Computed values

| formula | symmetry | system | functional | remark | result |
|---|---|---|---|---|---|
| Sn2GeSe6 | - | sheet, -0.5% biaxial strain in its plane | r²SCAN | - | average nearest-neighbor distance ⟨d<sub>NN</sub>⟩ 2.629 Å; distance between the outermost atomic planes 3.209 Å; minimum first-shell distance around Sn 2.685 Å; longest Sn bond length in the first coordination shell 2.720 Å |
| Ca2Pt2Ge | Fdd2 | (100) surface, 7.3 Å film | r²SCAN | - | average nearest-neighbor distance ⟨d<sub>NN</sub>⟩ 2.647 Å; distance between the top and bottom atomic planes of the slab 6.529 Å; separation of the closest pair of atoms 2.398 Å |
| BaGe<sub>2</sub>Mn<sub>2</sub> | No. 139 | biaxially strained by +2% in the (001) plane, cell otherwise fixed | GGA-PBEsol | - | average nearest-neighbor distance ⟨d<sub>NN</sub>⟩ 2.618 Å; minimum first-shell distance around Ge 2.412 Å; longest Ge bond length in the first coordination shell 2.412 Å |
| Au<sub>4</sub>Cu(110) | No. 139 | 8.1 Å thick layer | r²SCAN | - | average nearest-neighbor distance ⟨d<sub>NN</sub>⟩ 2.728 Å; distance between the top and bottom atomic planes of the slab 6.106 Å; separation of the closest pair of atoms 2.619 Å |
| Sr2Ni2As2N | C2/m | +2% uniaxial strain along [001], other dimensions held | r²SCAN | - | average nearest-neighbor distance ⟨d<sub>NN</sub>⟩ 2.213 Å; minimum first-shell distance around As 2.362 Å; longest As bond length in the first coordination shell 2.403 Å |
| Fr<sub>2</sub>I<sub>4</sub>Sn(100) | No. 139 | 12.3 Å thick layer | HSE | - | average nearest-neighbor distance ⟨d<sub>NN</sub>⟩ 3.313 Å; distance between the top and bottom atomic planes of the slab 9.570 Å; separation of the closest pair of atoms 2.951 Å |
| Y2In3Ga3N8 | P3m1 | on the lattice of Sc2In3Ga3N8 | r²SCAN | - | average nearest-neighbor distance ⟨d<sub>NN</sub>⟩ 2.020 Å; Y-site bond length averaged over the 4 nearest neighbours 2.159 Å |
| Fe<sub>4</sub>Mn(010) | No. 69 | 5.9 Å thick layer | GGA-PBEsol | doubtful | average nearest-neighbor distance ⟨d<sub>NN</sub>⟩ 2.395 Å; distance between the top and bottom atomic planes of the slab 3.971 Å; separation of the closest pair of atoms 2.359 Å |
| C<sub>5</sub>MoSi<sub>4</sub> | No. 160 | biaxially strained by +1% in the (0001) plane, cell otherwise fixed | r²SCAN | - | average nearest-neighbor distance ⟨d<sub>NN</sub>⟩ 1.914 Å; minimum first-shell distance around Si 1.899 Å; longest Si bond length in the first coordination shell 1.918 Å |
| FeInMn<sub>6</sub>O<sub>2</sub> | No. 225 | biaxially strained by -3.6% in the (001) plane, cell otherwise fixed | r²SCAN | - | average nearest-neighbor distance ⟨d<sub>NN</sub>⟩ 2.154 Å; minimum first-shell distance around In 2.794 Å; longest In bond length in the first coordination shell 2.847 Å |
| Hf<sub>2</sub>InPd | No. 123 | same cell size and shape as Hf<sub>2</sub>CuIn | r²SCAN | - | average nearest-neighbor distance ⟨d<sub>NN</sub>⟩ 2.895 Å; Pd-site bond length averaged over the 12 nearest neighbours 2.926 Å |
| Sc4RhCu2In | R-3m | +3% shear strain between [0001] and [1-100] | r²SCAN | - | average nearest-neighbor distance ⟨d<sub>NN</sub>⟩ 2.767 Å; minimum first-shell distance around Cu 2.779 Å; longest Cu bond length in the first coordination shell 3.443 Å |
| CoFe<sub>4</sub>Ni<sub>2</sub>Pd(100) | No. 107 | 9.0 Å thick layer | GGA-PBEsol | - | average nearest-neighbor distance ⟨d<sub>NN</sub>⟩ 2.437 Å; distance between the top and bottom atomic planes of the slab 7.356 Å; separation of the closest pair of atoms 2.363 Å |
| MoN<sub>4</sub>Sc<sub>3</sub>(010) | No. 13 | 12.4 Å thick layer | r²SCAN | - | average nearest-neighbor distance ⟨d<sub>NN</sub>⟩ 2.126 Å; distance between the top and bottom atomic planes of the slab 10.69 Å; separation of the closest pair of atoms 2.036 Å |
| TiTaNiAu | P4mm | (110) surface, 6.7 Å film | r²SCAN | - | average nearest-neighbor distance ⟨d<sub>NN</sub>⟩ 2.564 Å; distance between the top and bottom atomic planes of the slab 4.684 Å; separation of the closest pair of atoms 2.431 Å |
| molybdenum ditelluride | No. 186 | two-dimensional (2D) nanosheet, 3 layers thick | r2SCAN+rVV10 | - | average nearest-neighbor distance ⟨d<sub>NN</sub>⟩ 2.720 Å; distance between the outermost atomic planes 17.96 Å; average interlayer spacing 7.188 Å |
| RhGe | Pnma | +2.25% shear strain between [010] and [001] | r²SCAN | - | average nearest-neighbor distance ⟨d<sub>NN</sub>⟩ 2.475 Å; minimum first-shell distance around Rh 2.475 Å; longest Rh bond length in the first coordination shell 2.557 Å |
| VCrB2 | Amm2 | on the lattice of TiVB2 | r²SCAN | - | average nearest-neighbor distance ⟨d<sub>NN</sub>⟩ 2.047 Å; Cr-site bond length averaged over the 7 nearest neighbours 2.309 Å |
| ordered CsBaAs<sub>0.5</sub>Sb<sub>0.5</sub> | No. 99 | - | GGA-PBEsol | doubtful | average nearest-neighbor distance ⟨d<sub>NN</sub>⟩ 3.408 Å; a-axis lattice constant 5.725 Å |
| UCo4Sn | F-43m | +1.5% uniaxial strain along [111], other dimensions held | r²SCAN | - | average nearest-neighbor distance ⟨d<sub>NN</sub>⟩ 2.555 Å; minimum first-shell distance around Co 2.397 Å; longest Co bond length in the first coordination shell 2.500 Å |
| Cd<sub>2</sub>MgSTe<sub>2</sub>(010) | No. 44 | 13.2 Å thick layer | HSE | - | average nearest-neighbor distance ⟨d<sub>NN</sub>⟩ 2.621 Å; distance between the top and bottom atomic planes of the slab 11.46 Å; separation of the closest pair of atoms 2.522 Å |
| Pd8SbTe2 | C2/m | (100) surface, 7.1 Å film | r²SCAN | - | average nearest-neighbor distance ⟨d<sub>NN</sub>⟩ 2.676 Å; distance between the top and bottom atomic planes of the slab 5.704 Å; separation of the closest pair of atoms 2.622 Å |
| AlLaSeTe | No. 6 | uniaxially strained by -2.25% along [010], zero transverse strain | HSE | - | average nearest-neighbor distance ⟨d<sub>NN</sub>⟩ 2.713 Å; minimum first-shell distance around Se 2.465 Å; longest Se bond length in the first coordination shell 2.566 Å |
| Au<sub>2</sub>PRbSe<sub>4</sub>(010) | No. 23 | 12.0 Å thick layer | HSE | - | average nearest-neighbor distance ⟨d<sub>NN</sub>⟩ 2.458 Å; distance between the top and bottom atomic planes of the slab 11.34 Å; separation of the closest pair of atoms 2.225 Å |
| Cu<sub>4</sub>Y(001) | No. 139 | 4.4 Å thick layer | r²SCAN | - | average nearest-neighbor distance ⟨d<sub>NN</sub>⟩ 2.485 Å; distance between the top and bottom atomic planes of the slab 2.595 Å; separation of the closest pair of atoms 2.408 Å |
| AgBr<sub>4</sub>ClPb<sub>2</sub>(100) | No. 12 | 11.9 Å thick layer | GGA-PBEsol | - | average nearest-neighbor distance ⟨d<sub>NN</sub>⟩ 2.757 Å; distance between the top and bottom atomic planes of the slab 11.76 Å; separation of the closest pair of atoms 2.540 Å |
| H<sub>4</sub>K<sub>2</sub>Ni | No. 139 | same cell size and shape as Rb<sub>2</sub>NiH<sub>4</sub> | r²SCAN | - | average nearest-neighbor distance ⟨d<sub>NN</sub>⟩ 1.932 Å; K-site bond length averaged over the 8 nearest neighbours 2.933 Å |
| Ag<sub>5</sub>Au<sub>4</sub>(100) | No. 139 | 8.6 Å thick layer | r²SCAN | - | average nearest-neighbor distance ⟨d<sub>NN</sub>⟩ 2.831 Å; distance between the top and bottom atomic planes of the slab 7.150 Å |
| Co<sub>8</sub>Nb | No. 139 | same cell size and shape as MnCo<sub>8</sub> | r²SCAN | - | average nearest-neighbor distance ⟨d<sub>NN</sub>⟩ 2.401 Å; Nb-site bond length averaged over the 12 nearest neighbours 2.572 Å |
| PbCdTe2 | C2/m | on the lattice of PbZnTe2 | r²SCAN | - | average nearest-neighbor distance ⟨d<sub>NN</sub>⟩ 2.850 Å; average distance from the Cd site to the atoms in its nearest-neighbour shell 2.816 Å |
| RuSn<sub>2</sub>Y(001) | No. 63 | 3.7 Å thick layer | r²SCAN | - | average nearest-neighbor distance ⟨d<sub>NN</sub>⟩ 2.690 Å; distance between the top and bottom atomic planes of the slab 3.005 Å; separation of the closest pair of atoms 2.676 Å |
| CoFeGaRh(110) | No. 216 | 4.1 Å thick layer | r²SCAN | - | average nearest-neighbor distance ⟨d<sub>NN</sub>⟩ 2.462 Å; distance between the top and bottom atomic planes of the slab 2.390 Å; separation of the closest pair of atoms 2.435 Å |